DFT results

Q: What does r²SCAN+U shifted to the HSE06 gap give for monoclinic Cs₇Ni₄F₁₅ (P2₁/c)?
A: The refractive index in the long-wavelength limit is 1.55, the high-frequency dielectric constant is 2.39, the real part of the complex refractive index at 589 nm is 1.56, the optical anisotropy Δn in the long-wavelength limit is 0.005, the birefringence at a wavelength of 589 nm is 0.005 and the Abbe value is 75.

Q: What does r²SCAN+rVV10 give for triclinic AgP₁₅ (P-1) (at a temperature of 300 K)?
A: The median speed of heat-carrying phonons along the lowest-κ direction is 1.4 km s⁻¹ and the median phonon lifetime (heat-carrying modes, minimum-κ direction) is 23 ps.

Task: estimate the r2SCAN result for Sc4Pd2In5 (P2/m).
Answer: real dielectric function ε_1(633 nm) -4.7 and imaginary part of the dielectric function at 633 nm 17

Task: estimate the r2SCAN result for hexagonal Mo₂Ni₃Ge (P6₃/mmc).
Answer: Mo 4d electron count per atom (filled states) 5.3, DOS-weighted average of E − E_F over occupied Mo 4d states -2.39 eV, Ni 3d electron count per atom (filled states) 8.8, DOS-weighted average of E − E_F over occupied Ni 3d states -2.41 eV, Ge 4s electron count per atom (filled states) 1.3 and DOS-weighted average of E − E_F over occupied Ge 4s states -10.16 eV